Simulation summary

Mg<sub>6</sub>CdBi (space group P-6m2, #187)
functional: PBEsol
net magnetic moment: 0.00 μB/formula unit

MnRuPtGa (space group F-43m, #216)
functional: PBE
remark: another spin order may be lower
magnetic moment: 4.05 μB/formula unit